DFT results

r2SCAN predicts that Nb₆AlSn [Pm-3] has a volume of the unit cell of 144.3 Å³ and a number of formula units Z of 1.

r2SCAN predicts that Cs₂KInH₆ [Fm-3m] has a volume of the unit cell of 769.2 Å³, a number of atoms in the cell of 40 and a volume per atom of 19.23 Å³.

r2SCAN+D3(BJ) predicts that 1T-PtS₂ has a volume of the unit cell (Z = 1) of 55.60 Å³ and a volume per atom of 18.53 Å³.

r2SCAN predicts that RuCuZn₂ [R-3m] has a volume of the unit cell (hexagonal axes) of 157.3 Å³ and a number of atoms in the cell of 12.

PET-OMAD-S+D3(BJ) (machine-learned potential) gives Bi₂S₃ [C2/m] a volume of the unit cell (20 atoms) of 456.0 Å³ and a volume per atom of 22.80 Å³.

MACE-MPA-0 (machine-learned potential) gives Zn₂SnSiO₆ [R3] a volume of the unit cell (hexagonal axes) of 305.8 Å³ and a number of formula units Z of 3.

LDA gives Si₄Ge₃C [P3m1] a volume of the unit cell (8 atoms) of 143.0 Å³.

HSEsol predicts that LiCaAlN₂ [P2/m] has a volume of the unit cell of 110.7 Å³ and a number of atoms in the cell of 10.